Computed values

formula; space group; functional; result
Rb2CrBr4; P21/c; r²SCAN+rVV10; net moment per formula unit 0.00 μB
intermetallic V2CrCo; P4/mmm; PBEsol; net magnetisation 0.83 μB per formula unit